First-principles data

Calculations on a cubic YPd<sub>3</sub>(111)/ε-ZnO<sub>2</sub>H<sub>2</sub>(010) stack with r2SCAN+rVV10 with HSE06 band edges (remark: this method failed a lab check: a barrier's change between two metals on one substrate) yield a Schottky barrier height for electrons of 0.69 eV and a Schottky barrier height for holes of 4.23 eV.
Calculations on Mn2Ni3Sb2 in Immm with r2SCAN meta-GGA yield an E<sub>form</sub> of -0.14 eV per atom.
Calculations on SrMgAgIn<sub>2</sub> in Imm2, #44 with r2SCAN meta-GGA yield a plasma energy ħω_p of 5.28 eV, a r.m.s. Fermi speed of 7.56 ×10⁵ m/s, a ρλ of 13.8 ×10⁻¹⁶ Ω m², a smallest principal plasma frequency of 5.15 eV, a highest plasma frequency ω<sub>p</sub> in any direction of 5.40 eV and a product of resistivity and electron mean free path along the most favourable axis of 12.7 ×10⁻¹⁶ Ω m².
With r2SCAN meta-GGA, we obtain for Rb4Ba6Ni5Ir5O30 in R-3m a theoretical density of 6.98 g/cc and a decomposition energy ΔE<sub>d</sub> (compound minus competing phases) of 21 meV/atom.
Calculations on Pd<sub>2</sub>CuAu<sub>3</sub>In<sub>3</sub> in P-62m, #189 with r2SCAN meta-GGA yield an interband imaginary permittivity ε″ at 0.5 eV of 86, an interband imaginary permittivity ε″ at 0.75 eV of 105, an interband imaginary permittivity ε″ at 1 eV of 43, an interband imaginary permittivity ε″ at 1.25 eV of 25, an interband imaginary permittivity ε″ at 1.5 eV of 16 and an interband imaginary permittivity ε″ at 2 eV of 7.4.
Calculations on N on O's site in SrMgB2O5 in P21/c (site 4e at 0.28 0.08 0.55) with r2SCAN with HSE06 band edges yield an ε(+/0) − E<sub>v</sub> of 0.76 eV, an E<sub>c</sub> − ε(+/0) of 5.87 eV, an ε(0/-) − E<sub>v</sub> of 2.52 eV and an E<sub>c</sub> − ε(0/-) of 4.11 eV.
With r2SCAN meta-GGA, we obtain for Ta<sub>2</sub>OsB<sub>2</sub> in P4/mnc, #128 a CIE 1976 lightness of 77, a redness (a*) of -2, a CIE b* of 4 and a C*<sub>ab</sub> of 4.
With r2SCAN meta-GGA, we obtain for BaSrInSn in Amm2, #38 a G of 19.9 GPa, a modulus of elasticity of 48.7 GPa, a Poisson's ratio (μ) of 0.23, a theoretical density of 4.96 g/cc, a bulk modulus of 29.5 GPa and a universal anisotropic index of 0.21.
With r2SCAN meta-GGA, we obtain for the (11-1) surface of Ti8W2Os in C2/m a work function φ of 3.17 eV.
With r2SCAN meta-GGA, we obtain for HfSn in P2<sub>1</sub>3, #198 an E<sub>form</sub> of -0.29 eV per atom.
Calculations on V<sub>S</sub> in SrGaAlS<sub>4</sub> in P4/nbm, #125 with HSE06 hybrid DFT (remark: further charges may be stable) yield an ε(2+/0) − E<sub>v</sub> of 1.62 eV and an E<sub>c</sub> − ε(2+/0) of 2.12 eV.
Calculations on Ba<sub>6</sub>ZnRu<sub>2</sub>O<sub>12</sub> in C2/m, #12 with r2SCAN meta-GGA yield an average Bader charge of Ba of 1.55 e, an average Bader charge of Zn of 1.33 e, an average Bader charge of Ru of 2.04 e and an average Bader charge of O of -1.23 e.